DFT results

Q: What does r2SCAN shifted to the HSE06 gap give for thulium pentaphosphide (TmP₅) [P2₁/m] (remark: 4f levels left out)?
A: The computed optical absorption onset relative to E_g is 0.64 eV, the photon energy at which the direct absorption coefficient reaches 10 μm⁻¹ is 2.31 eV, the direct optical absorption coefficient α at λ = 589 nm is 7.9 per μm and the photovoltaic efficiency limit of a 0.5 μm film from direct optical transitions is 12.0 %.